First-principles data

Crystal; Symmetry; Functional; Result
Cd2Zn2Te3Se; R3m, No. 160; Stillinger-Weber (force field); "volume of the unit cell (hexagonal axes) 709.4 Å³; number of formula units Z 3"
calcium hafnium zirconium nitride (CaHf3Zr2N6); C2/m, No. 12; r2SCAN meta-GGA; "unit-cell volume 291.1 Å³; number of atoms in the cell 24; volume per atom 12.13 Å³"
potassium rubidium palladium hydride (KRbPdH2); Cmcm, No. 63; GGA-PBEsol; "cell volume 430.0 Å³; number of formula units Z 4; volume per atom 21.50 Å³"
PbSnSeTe; R3m, No. 160; CHGNet 0.3.0 (machine-learned potential); volume of the conventional unit cell (hexagonal axes, Z = 3) 375.7 Å³
CrCo2Ir; Cmcm; r2SCAN meta-GGA; cell volume V (16 atoms) 194.4 Å³
rubidium potassium copper antimonide (RbK4CuSb2); R-3m, No. 166; PBEsol+D3; "conventional cell volume (hexagonal axes, Z = 3) 817.5 Å³; volume per atom 34.06 Å³"
tetragonal PbTiO3; P4mm; PET-MAD-S 1.6 (machine-learned potential); unit cell volume (Z = 1) 65.34 Å³
dysprosium iron gallium carbide (Dy2Fe14Ga3C2); C2/m, No. 12; GGA-PBE; "unit cell volume 534.7 Å³; number of formula units Z 2"
Ti6Ni8Be15 intermetallic; Fm-3m, No. 225; r2SCAN meta-GGA; "unit cell volume 1186 Å³; number of atoms in the cell 116; volume per atom 10.22 Å³"
alpha-Ta5Si3; I4/mcm; r2SCAN meta-GGA; "unit cell volume (Z = 4) 505.3 Å³; volume per atom 15.79 Å³"
CsKZn2Sb2; C2/m; r2SCAN meta-GGA; "unit cell volume 406.6 Å³; number of formula units Z 2; volume per atom 33.88 Å³"
FeOCl; Pmmn; r2SCAN+U; "unit-cell volume (6 atoms) 102.9 Å³; volume per atom 17.15 Å³"
cesium sodium cadmium bromide (Cs3Na3CdBr8); R-3m, No. 166; r2SCAN+rVV10; cell volume (hexagonal axes, 45 atoms) 1600 Å³
yttrium scandium indium nitride (YSc6InN8); C2/m, No. 12; PET-OMAD-S (machine-learned potential); volume of the unit cell (32 atoms) 375.6 Å³
sodium magnesium arsenide (NaMgAs); P6_3/mmc, No. 194; GGA-PBE; cell volume V (6 atoms) 139.0 Å³
YZn4Ge2; Cmc21; r2SCAN meta-GGA; "cell volume (28 atoms) 516.9 Å³; volume per atom 18.46 Å³"
CaAuBi intermetallic; P6_3/mmc, No. 194; r2SCAN meta-GGA; "volume of the conventional unit cell 164.1 Å³; number of formula units Z 2"
NbNi2Al8 intermetallic; Immm, No. 71; GGA-PBEsol; "conventional cell volume 323.7 Å³; number of atoms in the cell 22"
CaInSn4; C2/m; GGA-PBEsol; "unit cell volume 320.8 Å³; number of formula units Z 2; volume per atom 26.73 Å³"
PdCl3; R-3c; r2SCAN+rVV10; unit cell volume (hexagonal axes, 24 atoms) 501.4 Å³
GeSe2; P3_121, No. 152; MACE-MPA-0 (machine-learned potential); "unit cell volume 247.0 Å³; number of atoms in the cell 9"
Ca2La4Sn2CN; I4/mmm, No. 139; SevenNet-l3i5 (machine-learned potential); unit cell volume (20 atoms) 537.4 Å³
rubidium cobalt hydride (RbCoH3); P6_3/mmc, No. 194; r2SCAN meta-GGA; "unit cell volume (Z = 2) 136.5 Å³; volume per atom 13.65 Å³"
PdPtSe2O6; P-1; r2SCAN+rVV10; unit cell volume (10 atoms) 148.7 Å³